First-principles data

At the TASK level, SnWS₄ [P6̄m2, #187] shows an electron band mass of 0.62 m_e.